Simulation summary

Within PBE+U, Mg4FeGaO7 (P63/mmc) is found to have a unit cell volume of 302.9 Å³, a number of formula units Z of 2 and a volume per atom of 11.65 Å³.

tetragonal CoNi5 (P4/mmm) was studied in r²SCAN-L, where its unit cell volume equals 64.01 Å³, its number of formula units Z equals 1 and its volume per atom equals 10.67 Å³.

Ni5Se8 (C2/m) was studied in PBE, where its unit cell volume equals 462.6 Å³ and its number of formula units Z equals 2.

tetragonal TiNbN (P4/nmm) was studied in r2SCAN, where its unit cell volume equals 76.60 Å³ and its number of atoms in the cell equals 6.